With HSEsol, we obtain for Cs₁₅AgPd₈I₁₆Cl₃₂ (No. 5) a cell volume V of 4730 Å³ and a number of formula units Z of 2.
With r²SCAN+U, we obtain for Na₂RaCoV₂O₈ (No. 147) a cell volume V (Z = 1) of 190.5 Å³.
Calculations on SnPbHgO₂Cl₂ (No. 8) with GGA-PBEsol yield a cell volume V of 296.9 Å³ and a number of atoms in the cell of 14.
With LAK, we obtain for SrGe₃Si (No. 107) a cell volume V of 223.1 Å³, a number of atoms in the cell of 10 and a volume per atom of 22.31 Å³.
Calculations on ZnMoO4 (P2/c) with PET-MAD-S 1.6 (machine-learned potential) yield a cell volume V (12 atoms) of 130.5 Å³ and a volume per atom of 10.88 Å³.
With r²SCAN, we obtain for CeRhSb (No. 186) a cell volume V of 138.4 Å³, a number of atoms in the cell of 6 and a volume per atom of 23.06 Å³.
With HSE, we obtain for K2AlInSb2 (Cm) a cell volume V (12 atoms) of 417.3 Å³.
With r²SCAN, we obtain for ordered V₃Cr₃Ge₁.₅Si₀.₅ (No. 205) a cell volume V of 796.2 Å³ and a number of atoms in the cell of 64.
With r²SCAN0, we obtain for Er₆MnAl₅O₁₈ (No. 2) a cell volume V (Z = 2) of 600.6 Å³.
Calculations on (O₂)₂Al₄(F₂)F₁₄ (No. 6) with r²SCAN+rVV10 yield a cell volume V (72 atoms) of 843.8 Å³.
With PBE+D3(BJ), we obtain for NbSnS4 (P2/m) a cell volume V (Z = 1) of 126.7 Å³.
Calculations on Ca3MgC6 (Pm) with HSE yield a cell volume V (10 atoms) of 158.4 Å³.
Calculations on Au₃Mg (No. 221) with WC yield a cell volume V (4 atoms) of 68.96 Å³.
With GGA-PBEsol, we obtain for Ag₂CuAl₂ (No. 160) a cell volume V (hexagonal axes, 15 atoms) of 229.6 Å³.
Calculations on YWP₃ (No. 63) with SevenNet-l3i5 (machine-learned potential) (remark: doubtful: it relaxed to a cell whose proportions differ from the given one's by over 8%) yield a cell volume V (Z = 4) of 533.2 Å³.
Calculations on Sc2CrF8 (C2/m) with HSE yield a cell volume V (Z = 2) of 284.3 Å³ and a volume per atom of 12.92 Å³.